compound	space group	system	functional	remark	result
Al2GaZnMg	I4mm, no. 107	-	r²SCAN+SOC	-	enthalpy of formation -0.06 eV atom⁻¹
LaAu5Ga3	Cmcm	-	r²SCAN	-	Drude plasma frequency 3.97 eV; root-mean-square Fermi velocity 6.25 ×10⁵ m/s; ρλ 20.8 ×10⁻¹⁶ Ω m²; minimum plasma frequency 3.41 eV; largest principal plasma frequency 4.89 eV; resistivity–mean free path product along the best axis 13.8 ×10⁻¹⁶ Ω m²
Hg2AuBSe4	I-4, no. 82	-	GGA-PBEsol	-	enthalpy of formation -0.07 eV atom⁻¹
Sc5Co4Ni	P4/mmm	-	PBEsol+SOC	-	D(E) averaged from about 0.2 eV below to about 0.2 eV above EF 0.533 states/eV per atom; maximum spin magnetic moment on a single atom 0.556 μ_B; maximum absolute local orbital moment 0.028 μ_B
amorphous Si63Sr37 oxynitride with 45% N	-	-	r²SCAN	a learned potential made the glass	zero-frequency dielectric constant 10.4
Ca2YbTaO6	Pc	-	r²SCAN	-	net magnetic moment μ 0.10 μB/atom
LiLa4NiO8	Cmmm	-	r²SCAN+U	-	dω/dP of the highest-frequency phonon 5.5 cm-1/GPa; Grüneisen parameter γi of the highest-wavenumber mode 1.20; minimum mode Grüneisen parameter γ_min (ω ≥ 50 cm-1) 0.72; incompressibility 153 GPa
Cd2SeTe	P4/nmm	+1.5% uniaxial strain along [100]	GGA-PBEsol	-	D(E) averaged from about 0.2 eV below to about 0.2 eV above EF 0.338 states/eV per atom; strain energy per atom 0.994 meV atom⁻¹; uniaxial normal stress (compression negative) 0.787 GPa